Ba2Np2O7 (space group Imma) was studied in r2SCAN+U, where its formation energy equals -3.3 eV/atom.
Sc2Rh4Ga3 (space group C2/m) was studied in r2SCAN meta-GGA, where its absorption of a small sphere in water (400 to 700 nm) equals 14 μm²/μm³ and its absorption of a small sphere in water (700 to 1350 nm) equals 4.8 μm²/μm³.
Within r2SCAN meta-GGA, ilmenite-type ZnSiO3 (space group R-3) is found to have a static dielectric constant of 12.
CuAsF5 (space group C2/c) was studied in r2SCAN+U+rVV10, where its quadrupole coupling size (As) equals 195 MHz and its highest NQR line (As) equals 97.9 MHz.
Free holes in ordered AgBSe0.5S1.5 (space group C2) was studied in HSE06 + spin-orbit coupling, where its Seebeck coefficient at 900 K (doping 1e+18 per cm³) equals 763 μV/K, its Seebeck coefficient at 900 K (doping 1e+19 per cm³) equals 566 μV/K, its Seebeck coefficient at 900 K (doping 1e+20 per cm³) equals 372 μV/K and its Seebeck coefficient at 900 K (doping 1e+21 per cm³) equals 197 μV/K.
Within r2SCAN meta-GGA, TaNb2Mn (space group I4/mmm) is found to have an interband ε2 (3 eV) of 23 and an interband ε2 (5 eV) of 14.
ordered Hf0.5Ti0.5NbGe (space group I4mm) was studied in PBEsol+DMFT, where its largest lasting moment of a d shell in the paramagnet equals 0.104 μB, its largest instantaneous moment of a d shell equals 1.710 μB and its mass enhancement of the quasiparticles equals 1.099.
orthorhombic YCoO3 was studied in r2SCAN+U, where its mean linear thermal expansion (100 K) equals 2.0 ppm/K, its mean linear thermal expansion (200 K) equals 4.8 ppm/K, its mean linear thermal expansion (300 K) equals 6.5 ppm/K, its mean linear thermal expansion (400 K) equals 7.3 ppm/K, its mean linear thermal expansion (500 K) equals 7.8 ppm/K and its mean linear thermal expansion (700 K) equals 8.3 ppm/K.
Within DFT-LDA, the (100) surface plane of CaAlSiN3 (space group P21) (d_slab = 14.7 Å) is found to have a surface ionization energy of 3.9 eV.
Within r2SCAN meta-GGA, Hf6ON (space group R-3) is found to have a rms displacement along one axis at 0 K (Hf) of 0.029 Å, a rms displacement along one axis at 0 K (O) of 0.052 Å and a rms displacement along one axis at 0 K (N) of 0.050 Å.
Within HSE06 hybrid DFT, the (100) surface plane of ReOF4 (space group C2/c) (terminated by 2 F over OF, from the bulk band edges) is found to have a surface electron affinity of 5.2 eV.
A neutral P monovacancy (VP) (next to 1 Al and 3 Ga) in ordered Ga0.8Al0.2P0.6Sb0.4 (space group Cm) (30-atom cell, chemical potentials of the pure elements) was studied in DFT-LDA (remark: doubtful: it includes the strain energy of another functional's geometry), where its formation energy equals 3.4 eV.
Ir(001) on Hf-ended SrHfO3(010) (orthorhombic perovskite structure) was studied in r2SCAN+rVV10, where its spacing equals 2.06 Å.
CrI3 (space group R-3) was studied in r2SCAN+U+rVV10, where its magnetic moment equals 0.8 μB/atom. Measurements on it find a saturation moment per atom of 0.775 μB (BiI3 type).
Ca2AgAu3Sn4 (space group P-4m2) was studied in r2SCAN meta-GGA, where its formation energy equals -0.5 eV/atom.
Na2BSO4F3 (space group P-1) was studied in r2SCAN meta-GGA, where its rms displacement at 298 K (S, a) equals 0.101 Å, its rms displacement at 298 K (S, b) equals 0.102 Å, its rms displacement at 298 K (S, c) equals 0.100 Å, its rms displacement at 298 K (O, a) equals 0.126 Å, its rms displacement at 298 K (O, b) equals 0.132 Å and its rms displacement at 298 K (O, c) equals 0.127 Å.